{"formula": "Pb2O3", "sg": "P21/c", "xc": "r2SCAN+rVV10", "bulk modulus [GPa]": 86}